With DFT (r2SCAN), we obtain for Na3SrMnN3 (P-31m) (remark: the magnetic order is undecided) a M_tot per f.u. of 1.00 μB. With r²SCAN+rVV10, we obtain for PuRb2ScSe4 (P2/m, #10) a net moment of 5.00 μB/formula unit.